Crystal & Space group & Method & Result \\
\hline
La2PtCuAs2O2 & P-4m2 & r²SCAN & lanthanum electric field gradient (V$_{zz}$) 8.97 ×10²¹ V/m²; asymmetry parameter η of the La EFG tensor 0.04; magnitude of the La quadrupole coupling constant 44.7 MHz; frequency of the uppermost La NQR line 9.57 MHz; copper electric field gradient (V$_{zz}$) 1.29 ×10²¹ V/m²; asymmetry parameter η of the Cu EFG tensor 0.00 \\
Al$_{2}$Zn$_{2}$Pd$_{3}$ & R$\bar{3}$m & r²SCAN & zinc electric field gradient (V$_{zz}$) -4.45 ×10²¹ V/m²; asymmetry parameter η of the Zn EFG tensor 0.00; magnitude of the Zn quadrupole coupling constant 13.1 MHz; frequency of the uppermost Zn NQR line 3.94 MHz; aluminum electric field gradient (V$_{zz}$) 2.71 ×10²¹ V/m²; asymmetry parameter η of the Al EFG tensor 0.00 \\
Al$_{2}$Cu$_{5}$Mg & I4$_{1}$/amd & r²SCAN & magnesium electric field gradient (V$_{zz}$) 0.05 ×10²¹ V/m²; asymmetry parameter η of the Mg EFG tensor 0.00; magnitude of the Mg quadrupole coupling constant 0.254 MHz; frequency of the uppermost Mg NQR line 0.076 MHz; aluminum electric field gradient (V$_{zz}$) -0.28 ×10²¹ V/m²; asymmetry parameter η of the Al EFG tensor 0.75 \\
Ga$_{2}$CuSr & Cmcm & r²SCAN & strontium electric field gradient (V$_{zz}$) 5.48 ×10²¹ V/m²; asymmetry parameter η of the Sr EFG tensor 0.72; magnitude of the Sr quadrupole coupling constant 40.4 MHz; frequency of the uppermost Sr NQR line 6.44 MHz; copper electric field gradient (V$_{zz}$) -1.90 ×10²¹ V/m²; asymmetry parameter η of the Cu EFG tensor 0.91 \\
A-site-ordered perovskite Fe$_{4}$Cu$_{3}$EuO$_{12}$ & - & r²SCAN+U & oxygen electric field gradient (V$_{zz}$) -8.44 ×10²¹ V/m²; asymmetry parameter η of the O EFG tensor 1; magnitude of the O quadrupole coupling constant 5.22 MHz; frequency of the uppermost O NQR line 1.38 MHz \\
Mg$_{6}$Ge$_{2}$Si & Immm & r²SCAN & germanium electric field gradient (V$_{zz}$) -0.127 ×10²¹ V/m²; asymmetry parameter η of the Ge EFG tensor 0.04; magnitude of the Ge quadrupole coupling constant 0.603 MHz; frequency of the uppermost Ge NQR line 0.101 MHz; silicon electric field gradient (V$_{zz}$) 0.092 ×10²¹ V/m²; asymmetry parameter η of the Si EFG tensor 0.02 \\
Al$_{16}$Co$_{3}$La$_{4}$ & P4/mmm & r²SCAN & lanthanum electric field gradient (V$_{zz}$) -3.20 ×10²¹ V/m²; asymmetry parameter η of the La EFG tensor 0.44; magnitude of the La quadrupole coupling constant 15.9 MHz; frequency of the uppermost La NQR line 3.35 MHz \\
Sn$_{4}$OS$_{3}$ & Pmn2$_{1}$ & r²SCAN+rVV10 & oxygen electric field gradient (V$_{zz}$) -7.22 ×10²¹ V/m²; asymmetry parameter η of the O EFG tensor 0.14; magnitude of the O quadrupole coupling constant 4.47 MHz; frequency of the uppermost O NQR line 1.33 MHz \\
HfRh6Ge4 & P-6m2 & r²SCAN & hafnium electric field gradient (V$_{zz}$) -10.4 ×10²¹ V/m²; asymmetry parameter η of the Hf EFG tensor 0.00; magnitude of the Hf quadrupole coupling constant 846 MHz; frequency of the uppermost Hf NQR line 181 MHz \\
InZn$_{8}$Au$_{2}$ & C2/m & r²SCAN & indium electric field gradient (V$_{zz}$) 9.23 ×10²¹ V/m²; asymmetry parameter η of the In EFG tensor 0.63; magnitude of the In quadrupole coupling constant 172 MHz; frequency of the uppermost In NQR line 27.8 MHz \\
Sn$_{3}$PdIr$_{2}$La$_{3}$ & P$\bar{6}$2m & r²SCAN & tin electric field gradient (V$_{zz}$) 10.7 ×10²¹ V/m²; asymmetry parameter η of the Sn EFG tensor 0.08 \\
ZnAg$_{2}$Sr$_{6}$ & Fmmm & r²SCAN & silver electric field gradient (V$_{zz}$) 0.85 ×10²¹ V/m²; asymmetry parameter η of the Ag EFG tensor 0.49; zinc electric field gradient (V$_{zz}$) 0.78 ×10²¹ V/m²; asymmetry parameter η of the Zn EFG tensor 0.51; magnitude of the Zn quadrupole coupling constant 2.31 MHz; frequency of the uppermost Zn NQR line 0.663 MHz \\
LaCa$_{2}$SbN & P4/mmm & r²SCAN & calcium electric field gradient (V$_{zz}$) -7.94 ×10²¹ V/m²; asymmetry parameter η of the Ca EFG tensor 0.06; magnitude of the Ca quadrupole coupling constant 7.83 MHz; frequency of the uppermost Ca NQR line 1.68 MHz; lanthanum electric field gradient (V$_{zz}$) -31.7 ×10²¹ V/m²; asymmetry parameter η of the La EFG tensor 0.00 \\
PdRh$_{9}$Mo$_{2}$ & P4/mmm & r²SCAN & molybdenum electric field gradient (V$_{zz}$) 0.59 ×10²¹ V/m²; asymmetry parameter η of the Mo EFG tensor 0.00; magnitude of the Mo quadrupole coupling constant 0.312 MHz; frequency of the uppermost Mo NQR line 0.094 MHz \\
Sc6IrSe2 & P-62m & r²SCAN & selenium electric field gradient (V$_{zz}$) -4.06 ×10²¹ V/m²; asymmetry parameter η of the Se EFG tensor 0.00 \\
AgPt$_{4}$Y & F$\bar{4}$3m & r²SCAN & yttrium electric field gradient (V$_{zz}$) 0.00 ×10²¹ V/m²; silver electric field gradient (V$_{zz}$) 0.00 ×10²¹ V/m² \\
HgRbBrCl$_{2}$ & Cmcm & r²SCAN+rVV10 & rubidium electric field gradient (V$_{zz}$) 2.64 ×10²¹ V/m²; asymmetry parameter η of the Rb EFG tensor 0.37; magnitude of the Rb quadrupole coupling constant 8.52 MHz; frequency of the uppermost Rb NQR line 4.35 MHz; bromine electric field gradient (V$_{zz}$) -19.4 ×10²¹ V/m²; asymmetry parameter η of the Br EFG tensor 0.02 \\
PtPd$_{6}$CaSr$_{2}$B$_{2}$ & R$\bar{3}$m & r²SCAN & boron electric field gradient (V$_{zz}$) -0.50 ×10²¹ V/m²; asymmetry parameter η of the B EFG tensor 0.00; magnitude of the B quadrupole coupling constant 0.488 MHz; frequency of the uppermost B NQR line 0.244 MHz \\
Cu$_{2}$CaSr$_{2}$ & P4/mbm & r²SCAN & strontium electric field gradient (V$_{zz}$) 3.17 ×10²¹ V/m²; asymmetry parameter η of the Sr EFG tensor 0.89; magnitude of the Sr quadrupole coupling constant 23.4 MHz; frequency of the uppermost Sr NQR line 3.64 MHz; calcium electric field gradient (V$_{zz}$) 0.78 ×10²¹ V/m²; asymmetry parameter η of the Ca EFG tensor 0.00 \\
Al$_{6}$Au$_{3}$Co & P3m1 & r²SCAN & cobalt electric field gradient (V$_{zz}$) 3.37 ×10²¹ V/m²; asymmetry parameter η of the Co EFG tensor 0.00; magnitude of the Co quadrupole coupling constant 34.2 MHz; frequency of the uppermost Co NQR line 7.33 MHz \\
Hf$_{3}$GeO$_{8}$ & I$\bar{4}$2m & r²SCAN & germanium electric field gradient (V$_{zz}$) 5.27 ×10²¹ V/m²; asymmetry parameter η of the Ge EFG tensor 0.00; magnitude of the Ge quadrupole coupling constant 25.0 MHz; frequency of the uppermost Ge NQR line 4.16 MHz \\
BiZn$_{5}$ & P6/mmm & r²SCAN & bismuth electric field gradient (V$_{zz}$) -26.2 ×10²¹ V/m²; asymmetry parameter η of the Bi EFG tensor 0.00; magnitude of the Bi quadrupole coupling constant 267 MHz; frequency of the uppermost Bi NQR line 44.6 MHz \\
TiCr$_{4}$RbSe$_{8}$ & C2/m & r²SCAN & rubidium electric field gradient (V$_{zz}$) 4.98 ×10²¹ V/m²; asymmetry parameter η of the Rb EFG tensor 0.40; magnitude of the Rb quadrupole coupling constant 16.1 MHz; frequency of the uppermost Rb NQR line 8.25 MHz; titanium electric field gradient (V$_{zz}$) -3.64 ×10²¹ V/m²; asymmetry parameter η of the Ti EFG tensor 0.45 \\
Pt2MnIn & I4/mmm & r²SCAN & manganese electric field gradient (V$_{zz}$) -2.09 ×10²¹ V/m²; asymmetry parameter η of the Mn EFG tensor 0.00; magnitude of the Mn quadrupole coupling constant 16.6 MHz; frequency of the uppermost Mn NQR line 4.99 MHz; indium electric field gradient (V$_{zz}$) -2.64 ×10²¹ V/m²; asymmetry parameter η of the In EFG tensor 0.00 \\
Zn$_{2}$Mg$_{2}$BaGe$_{2}$ & R$\bar{3}$m & r²SCAN & germanium electric field gradient (V$_{zz}$) -4.52 ×10²¹ V/m²; asymmetry parameter η of the Ge EFG tensor 0.00; magnitude of the Ge quadrupole coupling constant 21.4 MHz; frequency of the uppermost Ge NQR line 3.57 MHz \\
SnCuAs$_{2}$ & I$\bar{4}$2d & r²SCAN & arsenic electric field gradient (V$_{zz}$) -12.8 ×10²¹ V/m²; asymmetry parameter η of the As EFG tensor 0.61; magnitude of the As quadrupole coupling constant 96.6 MHz; frequency of the uppermost As NQR line 51.2 MHz \\
Zr2GaSi & P21/m & r²SCAN & gallium electric field gradient (V$_{zz}$) -3.22 ×10²¹ V/m²; asymmetry parameter η of the Ga EFG tensor 0.89; magnitude of the Ga quadrupole coupling constant 13.3 MHz; frequency of the uppermost Ga NQR line 7.47 MHz; silicon electric field gradient (V$_{zz}$) -1.49 ×10²¹ V/m²; asymmetry parameter η of the Si EFG tensor 0.15 \\
TlCu2MnS4 & I-42m & r²SCAN & manganese electric field gradient (V$_{zz}$) -1.43 ×10²¹ V/m²; asymmetry parameter η of the Mn EFG tensor 0.00; magnitude of the Mn quadrupole coupling constant 11.4 MHz; frequency of the uppermost Mn NQR line 3.43 MHz; sulfur electric field gradient (V$_{zz}$) 7.27 ×10²¹ V/m²; asymmetry parameter η of the S EFG tensor 0.04 \\
Ag$_{2}$MgBa & R$\bar{3}$m & r²SCAN & barium electric field gradient (V$_{zz}$) -7.16 ×10²¹ V/m²; asymmetry parameter η of the Ba EFG tensor 0.00; magnitude of the Ba quadrupole coupling constant 40.9 MHz; frequency of the uppermost Ba NQR line 20.4 MHz; magnesium electric field gradient (V$_{zz}$) 2.42 ×10²¹ V/m²; asymmetry parameter η of the Mg EFG tensor 0.00 \\
Ti$_{2}$Zr$_{13}$ & P$\bar{1}$ & r²SCAN & titanium electric field gradient (V$_{zz}$) -1.49 ×10²¹ V/m²; asymmetry parameter η of the Ti EFG tensor 0.12; magnitude of the Ti quadrupole coupling constant 8.92 MHz; frequency of the uppermost Ti NQR line 1.91 MHz \\
Ga$_{2}$CdTeSe$_{3}$ & P1 & r²SCAN+rVV10 & cadmium electric field gradient (V$_{zz}$) 2.23 ×10²¹ V/m²; asymmetry parameter η of the Cd EFG tensor 0.97; tellurium electric field gradient (V$_{zz}$) -26.2 ×10²¹ V/m²; asymmetry parameter η of the Te EFG tensor 0.70 \\
PuSrLiBr$_{6}$ & P$\bar{3}$1c & r²SCAN+U & lithium electric field gradient (V$_{zz}$) -0.01 ×10²¹ V/m²; asymmetry parameter η of the Li EFG tensor 0.20; magnitude of the Li quadrupole coupling constant 0.0099 MHz; frequency of the uppermost Li NQR line 0.005 MHz; strontium electric field gradient (V$_{zz}$) -0.24 ×10²¹ V/m²; asymmetry parameter η of the Sr EFG tensor 0.14 \\